Computed values

Compound  Symmetry  Theory  Result  measured
Al2Cu4Ti3  I4/mmm  r2SCAN  shear modulus 74 GPa; Young's modulus 187 GPa  -
C8H10O8P2U  P21/c  r²SCAN+rVV10  shear modulus 14.1 GPa; Young's modulus 34.4 GPa; Poisson's ratio σ 0.22; density 2.87 g/cm3; bulk modulus 16.0 GPa; universal anisotropy 2.7  -
Nb5Ta2Hf  P4/mmm  r2SCAN  shear modulus 27 GPa; Young's modulus 76 GPa  -
SnNiTb  Pnma  r2SCAN  shear modulus 45.8 GPa; Young's modulus 119 GPa; Poisson's ratio σ 0.30; density 9.17 g/cm3; bulk modulus 96.0 GPa; universal anisotropy 0.45  -
Ga4ZnPt3La2  P-4m2  r2SCAN  shear modulus 24.2 GPa; Young's modulus 68.0 GPa; Poisson's ratio σ 0.40; density 10.2 g/cm3; bulk modulus 116 GPa  -
orthorhombic ZnGeN2  Pna21  r2SCAN  shear modulus 104 GPa; Young's modulus 262 GPa  -
Al2Cu2PdIrTi2  P-4m2  r2SCAN  shear modulus 52.1 GPa; Young's modulus 142 GPa; Poisson's ratio σ 0.37; density 8.49 g/cm3; bulk modulus 176 GPa; universal anisotropy 3.5  -
InAu3Ba2Ge4  P-4m2  r2SCAN  shear modulus 28.1 GPa; Young's modulus 74.4 GPa; Poisson's ratio σ 0.32; density 9.03 g/cm3; bulk modulus 69.9 GPa; universal anisotropy 0.04  -
TiSc2NiO6  R3  r²SCAN+U  shear modulus 84.7 GPa; Young's modulus 221 GPa; Poisson's ratio σ 0.30; density 4.47 g/cm3; bulk modulus 186 GPa; universal anisotropy 0.09  -
CuNi2Co2  P-3m1  r2SCAN  shear modulus 95.4 GPa; Young's modulus 248 GPa; Poisson's ratio σ 0.30; density 9.23 g/cm3; bulk modulus 207 GPa; universal anisotropy 0.70  -
NiSc2GeSi  C2/m  r2SCAN  shear modulus 72.4 GPa; Young's modulus 181 GPa; Poisson's ratio σ 0.25; density 5.03 g/cm3; bulk modulus 120 GPa; universal anisotropy 0.08  -
Ga3Ba2Ge  Fmmm  r2SCAN  shear modulus 37.7 GPa; Young's modulus 88.5 GPa; Poisson's ratio σ 0.17; density 5.44 g/cm3; bulk modulus 44.8 GPa; universal anisotropy 0.17  -
EuAu5  P6/mmm  r2SCAN  shear modulus 27.7 GPa; Young's modulus 76.7 GPa; Poisson's ratio σ 0.38; density 15 g/cm3; bulk modulus 108 GPa; universal anisotropy 0.55  -
HfSc2Ag2S6  P-31m  r2SCAN  shear modulus 20.7 GPa; Young's modulus 56.3 GPa; Poisson's ratio σ 0.36; density 4.98 g/cm3; bulk modulus 65.1 GPa; universal anisotropy 6.1  -
Cs2SiTe3  C2/m  r²SCAN+rVV10  shear modulus 5 GPa; Young's modulus 13 GPa  -
Ag4Cu3F10  I4/mmm  r2SCAN  shear modulus 13.7 GPa; Young's modulus 39.1 GPa; Poisson's ratio σ 0.43; density 6.21 g/cm3; bulk modulus 88.7 GPa; universal anisotropy 2.1  -
Se8S  P3121  r2SCAN  shear modulus 7 GPa; Young's modulus 17 GPa  -
ScNiBC  P4/nmm  r2SCAN  shear modulus 107 GPa; Young's modulus 270 GPa; Poisson's ratio σ 0.26; density 4.94 g/cm3; bulk modulus 187 GPa; universal anisotropy 0.19  -
Li6MgI8  Fm-3m  r2SCAN  shear modulus 12 GPa; Young's modulus 30 GPa  -
In2CaSr2As4  C2/m  r²SCAN+rVV10  shear modulus 24.3 GPa; Young's modulus 61.9 GPa; Poisson's ratio σ 0.28; density 5.11 g/cm3; bulk modulus 45.7 GPa; universal anisotropy 0.60  -
Ca3PI3  I4132  r2SCAN  shear modulus 17 GPa; Young's modulus 42 GPa  -
Fe8Mo3Ta  P3m1  r2SCAN  shear modulus 111 GPa; Young's modulus 283 GPa; Poisson's ratio σ 0.27; density 9.61 g/cm3; bulk modulus 204 GPa; universal anisotropy 0.04  -
Zn2Ca6Sr  C2/m  r2SCAN  shear modulus 12.8 GPa; Young's modulus 31.9 GPa; Poisson's ratio σ 0.24; density 2.36 g/cm3; bulk modulus 20.8 GPa; universal anisotropy 0.29  -
V2CrAlO8  P-1  r²SCAN+U  shear modulus 81 GPa; Young's modulus 210 GPa  -
PdAg2BaF6  C2/m  r2SCAN  shear modulus 16.1 GPa; Young's modulus 44.4 GPa; Poisson's ratio σ 0.38; density 5.91 g/cm3; bulk modulus 53.6 GPa; universal anisotropy 1.3  -
ZrRh2Si2  I4/mmm  r2SCAN  shear modulus 104 GPa; Young's modulus 266 GPa; Poisson's ratio σ 0.28; density 7.71 g/cm3; bulk modulus 203 GPa; universal anisotropy 0.20  -
Hf2CrAl3  P63/mmc  r2SCAN  shear modulus 97.9 GPa; Young's modulus 232 GPa; Poisson's ratio σ 0.19; density 7.90 g/cm3; bulk modulus 123 GPa; universal anisotropy 0.02  -
KPt2S3  R-3m  r2SCAN  shear modulus 17.4 GPa; Young's modulus 45.2 GPa; Poisson's ratio σ 0.30; density 6.27 g/cm3; bulk modulus 31.7 GPa; universal anisotropy 3.2  KPt2S3 (phase not stated): density 6.44 g/cm³ (288 K)
wurtzite MnS  -  r²SCAN+rVV10  shear modulus 17 GPa; Young's modulus 45 GPa  -
W9S17  C2/m  r²SCAN+rVV10  shear modulus 39 GPa; Young's modulus 97 GPa  -
Rh3Sc3GeAs2  P-62m  r2SCAN  shear modulus 65.3 GPa; Young's modulus 172 GPa; Poisson's ratio σ 0.32; density 7.53 g/cm3; bulk modulus 158 GPa; universal anisotropy 0.24  -
AlAgCl4  I-4  r2SCAN  shear modulus 3 GPa; Young's modulus 8 GPa  -